DFT results

Formula & Symmetry & Functional & Total infrared intensity [km/mol] & Highest polar longitudinal frequency [cm-1] \\
\hline
Cl5RbSn2 & I4/mcm & r2SCAN+rVV10 and r2SCAN & 1764 & 264 \\